Calculated properties

MnTl2V2O8 (P4bm)
functional: PBE+U
remark: another spin order may be lower
net magnetisation: 3.00 μB per formula unit

BiInO6Sr2 (R-3)
functional: rev-vdW-DF2
total magnetic moment: 0.00 μB/formula unit

GaMnNi2 (I4/mmm)
functional: DFT (PBE)
total magnetic moment: 4.04 μB per formula unit

Fe2NiO8P2 (P21/c)
functional: r2SCAN+U
magnetic moment per formula unit: 2.00 μB